crystal, symmetry, system, theory, remark, result
metaboric acid (HBO2), Pna21, -, r²SCAN+rVV10, -, calculated band gap 7.55 eV
Ba2 Ge5 Rh4, Cmcm, -, r2SCAN, -, "electrons per atom (filled shells, Ba 5p) 6.0; band centre from the Fermi level (filled shells, Ba 5p) -13.65 eV; electrons per atom (filled shells, Rh 4d) 8.4; band centre from the Fermi level (filled shells, Rh 4d) -2.99 eV; electrons per atom (filled shells, Ge 4s) 1.5; band centre from the Fermi level (filled shells, Ge 4s) -8.85 eV"
Ga2 Mg2 Se5, P-3m1, -, r²SCAN+rVV10, -, layer strain when freed 0.0 %; layer spacing in the crystal 16.00 Å; shortest contact between layers 3.96 Å
Cu2ZnSiTe3S, Cm, "F on Te's site, site 2a at 0.62 0 0.21, in the growth that favours it most", r²SCAN with HSE06 band edges, -, formation energy with Fermi level in mid gap 1.56 eV
Ni1 Ti2, I4/mcm, keeping the Hf2Ni lattice, PET-OMat-S (machine-learned potential), -, lowest optical phonon at the zone centre (negative if imaginary) 45.03 cm⁻¹
Al1 Ga1 In2 N4, Pc, -, r2SCAN, -, static dielectric constant 10.8
At1 Br1 Ge1, P3m1, -, r²SCAN+rVV10, -, energy above hull 15 meV/atom; density 6.04 g/cm³; formation energy with spin-orbit coupling -0.304 eV/atom
BaZnAs2O5, P-1, -, r2SCAN, -, volume 16.7 Å³ per atom
B2 Ru5 Si1 Zr2, P4/mbm, -, r2SCAN, -, bulk modulus 261 GPa
As3 Cu1 Ge2, Cc, -, r²SCAN+rVV10, -, formation energy -0.06 eV per atom
Sc2Ti3Ga4, P21/c, -, r2SCAN, -, log moment slope with log volume 1.01; hydrostatic bulk modulus 103 GPa
Pt1 S1 Se1, P3m1, -, r²SCAN+rVV10, -, nearest neighbours (Pt–S) 2.42 Å; nearest neighbours (Pt–Se) 2.49 Å
Ag1 Ga1 Pd1 Sc1, F-43m, -, r2SCAN, -, interband ε2 (3 eV) 9.8; interband ε2 (5 eV) 12
theta-aluminum oxide, -, for T = 600 K, r2SCAN, -, frequency below which heat is carried in 100 nm grains (50%) 212 cm-1; frequency below which heat is carried in 100 nm grains (90%) 482 cm-1
Ba1 O11 Ta2 V2, R-3m, -, r2SCAN, -, energy above hull 0.0 meV/atom; cohesive energy 6.65 eV/atom; density 5.13 g/cm³; formation energy with spin-orbit coupling -2.986 eV/atom
Sc6Zn5, Immm, -, r2SCAN, -, calculated band gap 0.00 eV
Al1 As1 Ga1 N1, P3m1, -, r2SCAN, -, "resistivity times mean free path, ρλ (along c) 105.6 10⁻¹⁶ Ω m²"
La3 N1 Zn1, R-3c, -, r²SCAN+rVV10, -, field gradient Vzz (La) -23.6 ×10²¹ V/m²; field gradient's asymmetry (La) 0.08; quadrupole coupling size (La) 118 MHz; highest NQR line (La) 25.2 MHz; field gradient Vzz (Zn) -2.53 ×10²¹ V/m²; field gradient's asymmetry (Zn) 0.00
"a-C74H26 (at.%, ρ = 2.630 g/cm³)", -, -, r²SCAN+rVV10, a learned potential made the glass; the glass is under strong stress, harmonic heat capacity (100 K) 0.0849 J/(g K); harmonic heat capacity (150 K) 0.214 J/(g K); harmonic heat capacity (200 K) 0.376 J/(g K); harmonic heat capacity (250 K) 0.557 J/(g K); harmonic heat capacity (300 K) 0.744 J/(g K); harmonic heat capacity (400 K) 1.10 J/(g K)
Ba5P8, C2/m, -, r²SCAN + SOC, -, valence spin splitting 0.00 meV; valence spin splitting coefficient α 0.00 eV Å; conduction spin splitting 0.00 meV; conduction spin splitting coefficient α 0.00 eV Å
Cs2 Er2 S6 U1, C2/m, -, r²SCAN+rVV10, -, "electrons per atom (filled shells, S 3p) 4.8; band centre from the valence band top (filled shells, S 3p) -2.69 eV"
Cu3 Ga1 Sc2, R-3m, -, PBEsol, -, calculated band gap 0.00 eV
silicon carbide (SiC), F-43m, "S_i diffusion, 3C, net charge 0", r2SCAN, "r2SCAN's barrier changed by +0.32 eV from the smaller supercell to the larger, so it may not be converged in the cell's size", migration barrier (in all three dimensions) 1.29 eV
B2 Ga5 N8 Sc1, P3m1, -, LDA, -, calculated smallest direct gap 2.364 eV